DFT results

At the r²SCAN level, AlGeP (P3m1) shows a unit-cell volume (Z = 2) of 128.3 Å³.
According to r²SCAN, In3GaO6 (Ia-3) has a unit-cell volume of 980.8 Å³, a number of formula units Z of 8 and a volume per atom of 12.26 Å³.